crystal; symmetry; functional; energy released on reaction with solid Cu [eV per Cu atom]; relative mass increase Δm/m0 for the first Cu uptake step [%]
anatase (TiO₂); -; r2SCAN; 0.00; 0.0
rock-salt YN; Fm-3m; r2SCAN; 0.00; 0.0